Simulation summary

[DFT-LDA] CdZrN₂ (R3̄m): Hill-averaged shear modulus GH = 74.03 GPa, VRH-averaged elastic modulus E = 197.9 GPa, C11 = 412.2 GPa, C12 = 127.9 GPa, C13 = 116.3 GPa
[MACE-MPA-0 (machine-learned potential)] Ru5Cu (P-6m2): Hill-averaged shear modulus GH = 146.9 GPa, VRH-averaged elastic modulus E = 374.8 GPa, C11 = 529.8 GPa, C12 = 175.3 GPa, C13 = 161.1 GPa, C33 = 458.9 GPa